DFT results

We ran PET-OMat, anharmonic (SCPH), at 300 K, on a structure that the potential relaxed and DFT didn't on Y4O4TeSe (P4/mmm) (temperature: 300) and found that its MLIP-based SCPH volume V at room temperature is 19.00 Å^3/atom.